Calculated properties

Q: What does r2SCAN give for Y$_2$Ti$_2$Ge$_2$N (I4/mmm)?
A: The longitudinal sound speed is 5.67 km/s.

Q: What does r²SCAN+U give for CrTiIrO$_6$ (P4$_2$nm)?
A: The quadrupole coupling size (Ti) is 13.6 MHz and the highest NQR line (Ti) is 2.90 MHz.